| Formula | Space group | Method | Remark | Result |
|---|---|---|---|---|
| CaCu5-type Co₅La | - | DFT-PBEsol | - | unit cell volume (6 atoms) 82.51 Å³ |
| Ag₅InTe₄ | P-42m | r2SCAN+rVV10 | - | unit cell volume 281.9 Å³; number of formula units Z 1 |
| GaHf₄Sb₃ | R3 | DFT-r2SCAN | - | unit cell volume (hexagonal axes) 514.8 Å³; number of formula units Z 3 |
| HfRh₂Ti | Cmcm | DFT-r2SCAN | - | unit cell volume 257.3 Å³; number of formula units Z 4 |
| Mg₂SSe₂Zn | Cmc2₁ | MACE-MPA-0 (machine-learned potential) | - | unit cell volume (24 atoms) 593.0 Å³ |
| AlAu | Pm-3m | DFT (LDA) | - | unit cell volume (2 atoms) 31.48 Å³ |
| Ba₂Ca₆La₃Sr | I4mm | DFT-PBEsol | - | unit cell volume (Z = 2) 1020 Å³ |
| Ba2Zn3Ga | Pmm2 | BEEF-vdW | - | unit cell volume (Z = 1) 178.4 Å³; volume per atom 29.74 Å³ |
| AuNi₉Sn₂ | P4/mmm | DFT-PBEsol | - | unit cell volume (Z = 1) 147.7 Å³; volume per atom 12.31 Å³ |
| Hg2CuTi-type CoGeMn₂ | - | r2SCAN-L | doubtful | unit cell volume 188.5 Å³; number of formula units Z 4 |
| AsBiNiO₅ | P-1 | r2SCAN+U | - | unit cell volume 209.1 Å³; number of atoms in the cell 16 |
| MoN₄Ti₃ | C2/m | SOGGA | - | unit cell volume 149.8 Å³; number of formula units Z 2; volume per atom 9.362 Å³ |
| CsKS₄W | Pnma | HSE06+D3 | - | unit cell volume 808.4 Å³; number of formula units Z 4 |
| aluminium monosulfide | R3m | rev-vdW-DF2 | - | unit cell volume (hexagonal axes, 12 atoms) 261.6 Å³ |
| Cu₃GaIn₂O₆ | P-3m1 | PBEsol+U | - | unit cell volume 153.0 Å³; number of atoms in the cell 12 |
| Mg2Al2S5 | C2/m | MACE-MPA-0+D3(BJ) (machine-learned potential) | - | unit cell volume 352.9 Å³; number of atoms in the cell 18 |
| In₃Pd₂Rh | P4/mmm | PET-MAD-S 1.6 (machine-learned potential) | - | unit cell volume (6 atoms) 103.1 Å³; volume per atom 17.19 Å³ |
| NbS2 | P63/mmc | r2SCAN+D3(BJ) | - | unit cell volume 229.3 Å³; number of atoms in the cell 12 |
| CaMg14NiO16 | P4/mmm | r2SCAN+U | - | unit cell volume 307.5 Å³; number of formula units Z 1 |
| BaCaAg2AsP | C2/m | DFT-PBEsol | - | unit cell volume 556.1 Å³; number of formula units Z 4 |
| IrSr₂ | Fm-3m | DFT-PBEsol | - | unit cell volume 362.0 Å³; number of atoms in the cell 12 |
| aluminum orthoarsenate | Cmcm | PET-OMAD-S (machine-learned potential) | - | unit cell volume (24 atoms) 255.0 Å³ |
| Ba3In2O6 | I4/mmm | PET-OMat-S (machine-learned potential) | - | unit cell volume 397.3 Å³; number of formula units Z 2 |
| CuPd₂Sn | Fm-3m | DFT-HSE06 | - | unit cell volume (Z = 4) 247.3 Å³ |